DFT results

- MoO2F2 (Cmcm), electrons: r²SCAN with spin–orbit coupling thermopower at 300 K for a doping level of 1e+18 cm⁻³ -609 uV/K, thermopower at 300 K for a doping level of 1e+19 cm⁻³ -411 uV/K, thermopower at 300 K for a doping level of 1e+20 cm⁻³ -214 uV/K, thermopower at 300 K for a doping level of 1e+21 cm⁻³ -66 uV/K